Computed values

crystal & space group & case & method & remark & result \\
\hline
TiH$_2$ on β-Ga$_2$O$_3$($\bar{2}$01) & - & - & r²SCAN & - & interfacial energy σ -2.29 J m⁻² \\
monoclinic double perovskite Sr$_2$CaMoO$_6$ & - & Mo on the Ca site & r²SCAN with HSE06 band edges & further charges may be stable & unpaired electron count at charge +4 0.00; unpaired electron count at charge +3 1 \\
KTe & Pbam & -2.4% biaxial strain in the (001) plane & r²SCAN & - & longest Te–neighbour distance in the first coordination sphere 2.856 Å; strain along the (001) plane normal 1.122 % \\
BaScPdCd & R3m, #160 & - & r²SCAN & - & density 5.634 g/cc; mean NN distance 2.931 Å; lattice parameter along the a axis 4.805 Å; lattice parameter c 17.74 Å; mean distance between the scandium site and the 6 closest atoms 2.844 Å \\
C$_{18}$H$_{15}$Cl$_3$N$_2$Zn & P$\bar{1}$, #2 & - & r²SCAN+rVV10 & - & electron effective mass at 6° from the b axis 36 m0; electron effective mass at 10° from the normal to the bc plane 40 m0 \\
Ba$_3$RhPt$_6$B$_2$ & R$\bar{3}$m, #166 & - & r²SCAN & - & per-atom electron population of the occupied Ba(5p) states 5.9; occupied Ba 5p band centre relative to E$_F$ -13.39 eV; per-atom electron population of the occupied Rh(4d) states 8.7; occupied Rh 4d band centre relative to E$_F$ -1.40 eV; per-atom electron population of the occupied Pt(5d) states 9.0; occupied Pt 5d band centre relative to E$_F$ -3.52 eV \\
CuCr2S4 & Pnma & - & r²SCAN & - & ρλ along the worst axis 76.7 ×10⁻¹⁶ Ω m²; spin polarization of the current 87 % \\
CGe$_8$Si$_3$ & P3m1, #156 & - & MACE-MPA-0 (machine-learned potential) & - & bulk modulus K 75 GPa \\
ScSCl & Pmmn, #59 & - & r²SCAN+rVV10 & - & E$_f$ -2.35 eV/atom \\
La3Y3Zn3AlGa2 & Imm2 & - & PBEsol & without LO-TO splitting & highest phonon wavenumber at q = 0 (without LO–TO splitting) 231 1/cm \\
Mg$_9$Cu$_2$Al$_3$Si$_7$ & P$\bar{6}$, #174 & - & r²SCAN & - & plasma frequency 3.10 eV; r.m.s. Fermi speed 6.47 ×10⁵ m/s; ρ·λ 35.4 ×10⁻¹⁶ Ω m²; plasma frequency along the direction where it is lowest 1.35 eV; maximum plasma energy ħω_p 5.02 eV; ρ × λ (best axis) 14.4 ×10⁻¹⁶ Ω m² \\
HfTi$_2$N & Cmmm, #65 & - & r²SCAN & - & N(E$_F$) with SOC 0.39 per eV per atom; cohesion energy calculated with SO coupling 6.14 eV/atom \\
C$_2$H$_7$ClN$_4$S & P2$_1$/c, #14 & - & r²SCAN+rVV10 & - & energy above the convex hull 52 meV atom⁻¹; cohesive energy per atom 4.04 eV/atom; density 1.65 g/cc \\
BiTaF8 & P21/m & holes & HSE06 + spin-orbit coupling & The holes are so heavy that they may hop rather than move in bands, which the calculation assumes & thermoelectric power at 300 K and a carrier density of 1e+18 cm⁻³ 722 uV/K; thermoelectric power at 300 K and a carrier density of 1e+19 cm⁻³ 523 uV/K; thermoelectric power at 300 K and a carrier density of 1e+20 cm⁻³ 326 uV/K; thermoelectric power at 300 K and a carrier density of 1e+21 cm⁻³ 136 uV/K \\
CoW(PO$_4$)$_2$ & P2$_1$/m, #11 & - & r²SCAN+U shifted to the HSE06 gap & - & calculated blueshift of the absorption onset from the bandgap 0.99 eV; photon energy at which the direct absorption coefficient reaches 10 μm⁻¹ 4.42 eV; α$_{dir}$(589 nm) 0.14 per μm; theoretical maximum power conversion efficiency of a 0.5 μm thick solar cell from direct absorption 7.3 % \\
Ba3Ga2ZrO8 & P-3m1 & (10-10) surface, ending in BaGaO2 over 2 O, from the bulk band edges & r²SCAN & - & surface electron affinity (EA) 0.32 eV \\
VPt$_3$ & Pm$\bar{3}$m, #221 & under uniaxial strain of -1% in the [111] direction & PET-OMat-S (machine-learned potential) & - & softest optical mode frequency at q = 0 (negative if unstable) 104.8 1/cm \\
Sc8C2N3 & C2/m & - & linear response in r²SCAN & - & λ$_e$-ph 0.16 \\
Cu2InAlTe4 & I-4 & Sn on In's site & r²SCAN+rVV10 with HSE06 band edges & - & emission FWHM at 300 K for hole capture in charge state 0 0.21 eV \\
FePd4 & I4/m & - & r²SCAN & - & saturation magnetization 0.74 T; spin polarization at E$_F$ -75 % \\
Cu$_2$Ga$_2$Te$_3$S(20$\bar{1}$) surface & C2, #5 & outermost layer Te, subsurface Ga, from the bulk band edges & r²SCAN+rVV10 & - & surface electron affinity (EA) 4.01 eV \\
Pb$_2$SnAs$_2$S$_6$ & P$\bar{3}$, #147 & - & r²SCAN+rVV10 shifted to the HSE06 gap & - & refractive index at 589 nm (E ⊥ c) 3.76; RI at 589 nm (along c) 3.35 \\
ScAl & Pbam, #55 & - & r²SCAN & - & elastic stiffness constant C$_{11}$ 142 GPa; elastic stiffness constant C$_{12}$ 20.8 GPa; elastic stiffness constant C$_{13}$ 70.4 GPa; elastic stiffness constant C$_{22}$ 159 GPa; elastic stiffness constant C$_{23}$ 59.0 GPa; elastic stiffness constant C$_{33}$ 123 GPa \\
La$_6$ZnIn & I4/mmm, #139 & - & r²SCAN & - & magnitude of the In quadrupole coupling constant 56.7 MHz; highest zero-field quadrupole resonance frequency of the In nuclei 9.44 MHz \\
FePt6Pd & I4/mmm & - & MACE-MPA-0 (machine-learned potential) & - & bulk modulus K 236 GPa \\
Mg$_2$ZrN$_2$ & P$\bar{3}$m1, #164 & - & r²SCAN & without LO-TO splitting & highest phonon wavenumber at q = 0 (without LO–TO splitting) 490 1/cm \\
α-CaAlF$_5$ & C2/c, #15 & F vacancy defect, on the 8f position with (x, y, z) = (0.22, 0.02, 0.61) & r²SCAN with HSE06 band edges & - & emission FWHM at 300 K for hole capture in charge state 0 0.98 eV \\
BaPdSi$_2$ & Pmmn, #59 & - & r²SCAN & - & ε$_2$^inter(3 eV) 11; ε$_2$^inter(5 eV) 7.1 \\
Sc$_6$Ga$_5$Al & Immm, #71 & - & r²SCAN & - & density of states at the Fermi level 0.40 per eV per atom \\
C$_{10}$H$_{16}$MnO$_9$S & P2$_1$, #4 & - & r²SCAN+rVV10 & - & elastic stiffness constant C$_{11}$ 36.3 GPa; elastic stiffness constant C$_{12}$ 15.5 GPa; elastic stiffness constant C$_{13}$ 17.1 GPa; elastic stiffness constant C$_{22}$ 37.2 GPa; elastic stiffness constant C$_{23}$ 11.4 GPa; elastic stiffness constant C$_{33}$ 28.6 GPa \\
beta-SiC & - & Gd incorporated on the C sublattice, in the growth regime where the defect forms most readily & r²SCAN with HSE06 band edges & further charges may be stable & formation energy at the VBM for charge state +3 6.87 eV; formation energy at the VBM for charge state +2 7.99 eV; formation energy at the VBM for charge state +1 9.73 eV; formation energy at the VBM for charge state 0 11.63 eV; formation energy at the VBM for charge state -1 14.46 eV \\
HfMnAs2 & P3m1 & (10-10) surface & r²SCAN & may be polar & γ$_{surf}$ 0.86 J m⁻² \\